Calculated properties

* intermetallic WRu2Ni in I4/mmm: PBEsol+DMFT electronic specific-heat coefficient γ 11.984 mJ/(mol K²)
* intermetallic TaNb6Zn in Pm-3: PBEsol+DMFT electronic specific-heat coefficient γ 24.696 mJ/(mol K²)
* intermetallic Hf2Mo3Al4 in Fmmm: r2SCAN energy above the convex hull 109 meV atom⁻¹, E_coh 5.18 eV atom⁻¹, N(E_F) 0.55 per eV per atom, bare electronic specific heat coefficient γ 11.70 mJ/(mol K²), crystal density 8.01 g/cm³, formation energy with SOC -0.289 eV atom⁻¹
* rubidium hafnium fluoride RbHfF5 in Cmce: r2SCAN constant-volume heat capacity (Cv, 50 K) 41.3 J/(mol K), constant-volume heat capacity (Cv, 100 K) 81.2 J/(mol K), constant-volume heat capacity (Cv, 200 K) 128.8 J/(mol K), constant-volume heat capacity (Cv, 298 K) 149.1 J/(mol K), constant-volume heat capacity (Cv, 600 K) 167.3 J/(mol K), constant-volume heat capacity (Cv, 1000 K) 172.2 J/(mol K)
* barium zinc silicide Ba2Zn2Si in C2/m: r2SCAN energy above the convex hull 49 meV atom⁻¹, E_coh 2.66 eV atom⁻¹, N(E_F) 0.55 per eV per atom, bare electronic specific heat coefficient γ 6.50 mJ/(mol K²), crystal density 4.72 g/cm³
* AsCuPtSe2 in Cmc21: r2SCAN energy above the convex hull 0.0 meV atom⁻¹, E_coh 3.91 eV atom⁻¹, N(E_F) 0.10 per eV per atom, bare electronic specific heat coefficient γ 1.15 mJ/(mol K²), crystal density 8.38 g/cm³, formation energy with SOC -0.405 eV atom⁻¹
* magnesium oxide MgO2 in I4/mcm: r²SCAN, harmonic ω_upper/ω_lower of the lowest phonon gap (r2SCAN, 1 if none) 1.55, zero-point vibrational energy (ZPVE) from the r2SCAN meta-GGA 77.5 meV atom⁻¹, phonon entropy at 298 K calculated with r2SCAN 44.1 J/(mol K), C_V per unit volume at 298 K (r²SCAN, harmonic) 3.46 MJ/(m³·K)
* B3 NTi: PET-OMAD-S (machine-learned potential) isotropically averaged linear thermal expansion coefficient (TEC) at room temperature 2.721 ppm/K, Grüneisen parameter at room temperature 0.641, isobaric heat capacity at room temperature 36.82 J/(mol K), entropy at 298.15 K 32.42 J/(mol K); vs observed: NTi (B1, Fm-3m): heat capacity = 37.1 J/(mol K) (298.15 K); NTi (B1-NaCl, Fm-3m): linear thermal expansion coefficient = 9.4 10⁻⁶/K; NTi (Fm-3m): standard entropy = 7.24 cal/(mol K) (298 K, nonstoichiometric compound)
* intermetallic Y5Au2In in I4/mcm: r2SCAN energy above the convex hull 27 meV atom⁻¹, E_coh 4.41 eV atom⁻¹, N(E_F) 1.17 per eV per atom, bare electronic specific heat coefficient γ 22.08 mJ/(mol K²), crystal density 7.34 g/cm³, formation energy with SOC -0.709 eV atom⁻¹
* CaFe2PSi, (100) film, about 8 Å thick, with barium in place of the outermost calcium: PBEsol+DMFT electronic specific-heat coefficient γ 42.840 mJ/(mol K²)
* intermetallic Ti3IrCo2(10-10) surface in P-3m1, film thickness 7.3 Å: PBEsol+DMFT electronic specific-heat coefficient γ 14.154 mJ/(mol K²)
* Al2S2Se in Imm2: PBEsol lowest ω_opt(Γ) (< 0 if imaginary) 51.20 cm^-1, isotropically averaged linear thermal expansion coefficient (TEC) at room temperature 7.995 ppm/K, Grüneisen parameter at room temperature 0.485, isobaric heat capacity at room temperature 108.00 J/(mol K), entropy at 298.15 K 134.85 J/(mol K)
* manganese titanium telluride Mn2TiTe4 in C2/m: r2SCAN energy above the convex hull 68 meV atom⁻¹, E_coh 3.52 eV atom⁻¹, N(E_F) 0.35 per eV per atom, bare electronic specific heat coefficient γ 5.74 mJ/(mol K²), crystal density 6.08 g/cm³, formation energy with SOC -0.626 eV atom⁻¹
* intermetallic Ti3Co2Cu in P4/mmm: PBEsol+DMFT electronic specific-heat coefficient γ 22.230 mJ/(mol K²)
* PaU4O10 in I4/m: r²SCAN+U energy above the convex hull 7 meV atom⁻¹, N(E_F) 0.27 per eV per atom, bare electronic specific heat coefficient γ 9.6 mJ/(mol K²), crystal density 10.84 g/cm³, DOS at the Fermi level (SOC included) 0.28 per eV per atom
* intermetallic TiCo3Ga2 in P4/mmm: r2SCAN energy above the convex hull 98 meV atom⁻¹, E_coh 4.39 eV atom⁻¹, N(E_F) 0.29 per eV per atom, bare electronic specific heat coefficient γ 4.08 mJ/(mol K²), crystal density 8.24 g/cm³
* intermetallic LaScPt2Zn2 in P-3m1: r2SCAN energy above the convex hull 35 meV atom⁻¹, E_coh 4.67 eV atom⁻¹, N(E_F) 0.84 per eV per atom, bare electronic specific heat coefficient γ 11.82 mJ/(mol K²), crystal density 9.91 g/cm³, formation energy with SOC -0.946 eV atom⁻¹
* Sr3Zn2Al9 in Immm: r2SCAN energy above the convex hull 101 meV atom⁻¹, E_coh 3.11 eV atom⁻¹, N(E_F) 0.34 per eV per atom, bare electronic specific heat coefficient γ 11.2 mJ/(mol K²), crystal density 3.53 g/cm³
* barium yttrium gold telluride BaYAuTe3 in P21/m: r²SCAN+rVV10 constant-volume heat capacity (Cv, 50 K) 87.6 J/(mol K), constant-volume heat capacity (Cv, 100 K) 127.2 J/(mol K), constant-volume heat capacity (Cv, 200 K) 143.4 J/(mol K), constant-volume heat capacity (Cv, 298 K) 147.0 J/(mol K), constant-volume heat capacity (Cv, 600 K) 148.8 J/(mol K), constant-volume heat capacity (Cv, 1000 K) 149.4 J/(mol K)
* Cu3Sb with gallium occupying 2 out of 6 antimony sites: r2SCAN volume change vs. the unreacted elements -11.5 %, formation energy 0.0304 eV/atom, energy relative to competing phases 0.069 eV/atom
* niobium tungsten oxide Nb3WO8 in Pm-3m, +2.4% [111] uniaxial strain: PBEsol+DMFT electronic specific-heat coefficient γ 115.79 mJ/(mol K²)
* promethium terbium indium telluride PmTb2In3Te6 in C2/m: r²SCAN+rVV10 (remark: 4f levels left out) energy above the convex hull 25 meV atom⁻¹, N(E_F) 0.02 per eV per atom, bare electronic specific heat coefficient γ 0.6 mJ/(mol K²), crystal density 6.46 g/cm³, formation energy with SOC -1.132 eV atom⁻¹
* zirconium titanium nitride ZrTi5N6 in C2/m: r2SCAN energy above the convex hull 39 meV atom⁻¹, E_coh 6.73 eV atom⁻¹, N(E_F) 0.42 per eV per atom, bare electronic specific heat coefficient γ 11.8 mJ/(mol K²), crystal density 5.77 g/cm³
* As4CuGe3 in Pmn21: r2SCAN energy above the convex hull 74 meV atom⁻¹, E_coh 3.37 eV atom⁻¹, N(E_F) 0.17 per eV per atom, bare electronic specific heat coefficient γ 3.20 mJ/(mol K²), crystal density 5.38 g/cm³
* Mo2GaC in P-6m2: PBEsol+DMFT electronic specific-heat coefficient γ 6.164 mJ/(mol K²)
* Gd3Y13O24 in C2: r2SCAN constant-volume heat capacity (Cv, 50 K) 104 J/(mol K), constant-volume heat capacity (Cv, 100 K) 324 J/(mol K), constant-volume heat capacity (Cv, 200 K) 660 J/(mol K), constant-volume heat capacity (Cv, 298 K) 808 J/(mol K), constant-volume heat capacity (Cv, 600 K) 944 J/(mol K), constant-volume heat capacity (Cv, 1000 K) 976 J/(mol K)
* Ra3Mn2IrO9 in R-3m: r²SCAN+U energy above the convex hull 45 meV atom⁻¹, N(E_F) 0.10 per eV per atom, bare electronic specific heat coefficient γ 3.5 mJ/(mol K²), crystal density 8.63 g/cm³, formation energy with SOC -2.239 eV atom⁻¹
* V4Ni2P3 in Amm2: PBEsol+DMFT electronic specific-heat coefficient γ 25.038 mJ/(mol K²)
* SrGeS2 in Pmc21: r2SCAN constant-volume heat capacity (Cv, 50 K) 30.4 J/(mol K), constant-volume heat capacity (Cv, 100 K) 62.8 J/(mol K), constant-volume heat capacity (Cv, 200 K) 86.8 J/(mol K), constant-volume heat capacity (Cv, 298 K) 93.6 J/(mol K), constant-volume heat capacity (Cv, 600 K) 98.0 J/(mol K), constant-volume heat capacity (Cv, 1000 K) 99.2 J/(mol K)
* Ti2NbPd in Fm-3m: r²SCAN, harmonic, at constant volume constant-volume heat capacity at 298 K (r2SCAN, harmonic approximation) 94.0 J/(mol K)
* AsNbPW in Imm2: PBEsol+DMFT electronic specific-heat coefficient γ 4.204 mJ/(mol K²)
* La2Pd4Zn3In in P-4m2: r2SCAN energy above the convex hull 46 meV atom⁻¹, E_coh 3.80 eV atom⁻¹, N(E_F) 0.49 per eV per atom, bare electronic specific heat coefficient γ 11.5 mJ/(mol K²), crystal density 8.39 g/cm³